{"formula": "ZrNiTe2", "sg": "Cmce, no. 64", "xc": "r2SCAN+rVV10", "net magnetic moment [μB per formula unit]": 0.00}